With DFT-r2SCAN, we obtain for AgMnTiS4 (Imma) a normalized volume derivative of the magnetic moment, (V/M)(dM/dV) of 0.49 and a bulk modulus of 79.1 GPa.
With DFT-r2SCAN, we obtain for AgCuGa2O4 (P-6m2) a calculated band-gap energy of 0.60 eV.
Calculations on BaAu2Ga (Pmmn) with DFT-r2SCAN yield a volume-specific absorption cross-section σ_abs/V of a small sphere in H₂O (400–700 nm) of 26 μm²/μm³ and a volume-specific absorption cross-section σ_abs/V of a small sphere in H₂O (700–1350 nm) of 4.7 μm²/μm³.
With DFT-r2SCAN, we obtain for a neutral In vacancy in Ba6Au3In (P21/m) (In-rich) a defect formation energy without geometry optimisation of 1.16 eV.
Calculations on Ba2SrTi3O9 (Cm) with DFT-r2SCAN (remark: doubtful) yield a m_h* (harmonic average over directions) of 1.216 m_0.
With r2SCAN+U, we obtain for K3WO5 (Cmc2_1) a crystal density of 3.47 g/cm3 and an E_compound − E_competing phases of 101 meV/atom.
Calculations on LaAuS2 (Pbcm) with DFT-HSE06 yield a calculated minimum direct band gap of 2.18 eV, a calculated band gap including spin-orbit coupling of 2.05 eV and a calculated minimum direct band gap with spin-orbit coupling of 2.13 eV.
With HSE03, we obtain for SrPt2SiAl (I-4m2) a wavenumber of the lowest-lying optical phonon at the Brillouin zone centre (negative if imaginary) of 95.49 cm^-1.
Calculations on NbVRu4Zn2 (P4/mmm) (+0.5% uniaxial strain along [110]) with optPBE-vdW yield a density of states within about 0.2 eV of the Fermi energy of 0.641 states/eV per atom, an energy relative to the unstrained structure of 0.300 meV/atom and an axial stress under uniaxial loading (tensile positive) of 1.326 GPa.
Calculations on K2CaAs2O7 (P2_1/c) with r2SCAN shifted to the HSE06 gap yield a long-wavelength limit of the optical refractive index n_∞ of 1.64, a high-frequency dielectric constant of 2.68, a RI at 589 nm of 1.66, a Δn (long-wavelength limit) of 0.032, a birefringence at 589 nm of 0.032 and a constringence of 55.
With r2SCAN+rVV10 with HSE06 band edges, we obtain for a film of cubic Nb3Te (100) on monoclinic AlGa3N4 (010) [wurtzite (11-20)] (remark: this method failed a lab check: a barrier's change between two metals on one substrate) an n-type Schottky barrier height of 1.48 eV and a p-type Schottky barrier height of 2.25 eV.
With DFT-r2SCAN, we obtain for Fe3Ga (Immm) a magnetic moment of 1.91 μB per atom.
Calculations on GdCoPbSi2 (Aem2) with HISS (remark: doubtful: it includes the strain energy of another functional's geometry) yield a configurational energy (I4mm ordering taken as zero) of -55.15 meV/atom.
Calculations on Ti4CrSb2 (I4/mcm) with DFT-r2SCAN yield a normalized volume derivative of the magnetic moment, (V/M)(dM/dV) of 15.8 and a bulk modulus of 77.8 GPa.
With r2SCAN with HSE06 band edges, we obtain for the H_{i} defect in Ag3BiO3 (I4_1) (Δμ from equilibrium with the host's decomposition products) (remark: further charges may be stable) a defect formation energy at mid-gap of 1.17 eV.
With HISS, we obtain for SrMgZnGa2 (I-4m2) (+1.5% biaxial strain in the (110) plane) a wavenumber of the lowest-lying optical phonon at the Brillouin zone centre (negative if imaginary) of 94.86 cm^-1.
With r2SCAN+rVV10, we obtain for amorphous Hf76Ti13La11 oxide (remark: a learned potential made the glass) a mass per unit volume of 8.474 g/cm3, a modulus of elasticity in tension of 139.401 GPa, a mean number of nearest neighbours around a cation of 6.478, an average bond distance of 2.145 angstrom and a formation energy of -3.694 eV atom⁻¹.
With DFT-r2SCAN, we obtain for CaGe2O5 (Pbca) a bulk modulus of 127 GPa.
With r2SCAN+U, we obtain for CoP4O12 (C2/c) a d_NN(P–O) of 1.49 angstrom and a d_NN(Co–O) of 1.93 angstrom.
Calculations on NaGdTiO4 (Pbcm) with r2SCAN shifted to the HSE06 gap yield a long-wavelength limit of the optical refractive index n_∞ of 2.00, a high-frequency dielectric constant of 3.99, a RI at 589 nm of 2.04, a Δn (long-wavelength limit) of 0.073, a birefringence at 589 nm of 0.071 and a constringence of 32.
Calculations on CdMn2TiO6 (R3) with DFT-PBEsol (remark: without LO-TO splitting) yield a maximum zone-center phonon frequency (no LO-TO splitting) of 616 cm^-1.
With strained cells' levels (r2SCAN, without spin-orbit coupling), we obtain for AcAs (Fm-3m) (temperature: 300, bands: hse06, carriers: holes, doping: 19) a deformation potential E_def of the valence band of 2.9 eV.
With r2SCAN+SOC, we obtain for RhNi2Cu2Al5 (P4mm) ((001) plane strained biaxially by +0.5%) (remark: doubtful) an energy relative to the unstrained structure of 0.359 meV/atom.
Calculations on n-type carriers in GaSbO4 (Cmmm) with r2SCAN + SOC yield a thermopower at 600 K for a doping level of 1e+18 cm⁻³ of -404 uV/K, a thermopower at 600 K for a doping level of 1e+19 cm⁻³ of -214 uV/K and a thermopower at 600 K for a doping level of 1e+20 cm⁻³ of -71 uV/K.